Simulation summary

ordered AlSb0.5As0.5 (P-4m2, no. 115), mobile electrons by PBEsol on HSE06 bands → drift mobility μ_d at T = 300 K 1600 cm²/(V s), weighted mobility (T = 300 K) 150 cm²/(V s), D(300 K) 41 cm²/s, momentum relaxation time at 300 K 210 fs, relative contribution of the acoustic branches to electrical resistivity (nearest 5%) 10, transport effective mass at 300 K 0.22 mₑ
4H-silicon carbide, hole transport by PBEsol on HSE06 bands+SOC → drift mobility along the a axis at 300 K 130 cm²/(V s), drift mobility along the c axis at 300 K 120 cm²/(V s)
c-boron nitride, hole transport by PBEsol on HSE06 bands+SOC (remark: The power factor isn't converged with the carriers' mesh of wavevectors) → drift mobility μ_d at T = 300 K 390 cm²/(V s), weighted mobility (T = 300 K) 930 cm²/(V s), D(300 K) 10 cm²/s, momentum relaxation time at 300 K 170 fs, relative contribution of the acoustic branches to electrical resistivity (nearest 5%) 75, transport effective mass at 300 K 0.78 mₑ